r2SCAN gives NiTa (P4/nmm) (+1.5% biaxial strain in the (001) plane, other dimensions held) a DOS near E_F (about ±0.2 eV) of 0.523 states/eV per atom, an average Fermi velocity of 4.566 10⁵ m/s, an energy relative to the unstrained structure of 9.566 meV per atom and an average in-plane stress (tensile positive) of 6.954 GPa. r2SCAN0+SOC gives a neutral S vacancy (next to 4 Cd) in ordered Cd0.875Zn0.125S0.25Se0.75 (Pm) (32-atom cell) a theoretical largest spacing between adjacent energy levels near the Fermi level of 2.687 eV and a theoretical electronic gap between occupied and empty levels of 2.687 eV. a hydrogen-like model (on r2SCAN+rVV10's band mass) gives an As-on-Se substitution in Se2W (P63/mmc) (remark: a hydrogen-like estimate) a trap depth of the deepest defect level, relative to the nearest band edge of 0.09 eV and an As acceptor binding energy measured from the VBM of 0.09 eV. r2SCAN gives Ga4Nb2Ti (I4/mmm) a cell volume per atom of 17 Å3/atom.